First-principles data

compound, symmetry, method, volume [Å³/atom]
La5Ni2PtGa2Si3BrF, R3m, r2SCAN+rVV10, 22.3